DFT results

According to DFT-r2SCAN, KCu3F9 (potassium copper fluoride) (space group Amm2) has an E_above_hull of 1 meV per atom, an E_coh per atom of 3.54 eV per atom, a DOS(E_F) of 0.07 per eV per atom, a band value of the electronic specific heat coefficient of 2.3 mJ/(mol K²) and a density of 3.85 g cm⁻³. At the DFT-r2SCAN level, ScHf3Ni12 intermetallic (space group P4/mmm) shows an E_above_hull of 16 meV per atom, an E_coh per atom of 5.39 eV per atom, a DOS(E_F) of 0.23 per eV per atom, a band value of the electronic specific heat coefficient of 8.5 mJ/(mol K²), a density of 10.65 g cm⁻³ and a formation energy with SOC of -0.465 eV per atom. At the r2SCAN+U level, Ni3AlO6 (space group P-3m1) shows an E_above_hull of 82 meV per atom, a DOS(E_F) of 0.19 per eV per atom, a band value of the electronic specific heat coefficient of 4.5 mJ/(mol K²) and a density of 5.02 g cm⁻³. At the DFT-r2SCAN level, Co2PtTe4 (space group Fd-3m) shows an E_above_hull of 62 meV per atom, an E_coh per atom of 3.66 eV per atom, a DOS(E_F) of 0.32 per eV per atom, a band value of the electronic specific heat coefficient of 5.25 mJ/(mol K²), a density of 8.81 g cm⁻³ and a formation energy with SOC of -0.181 eV per atom.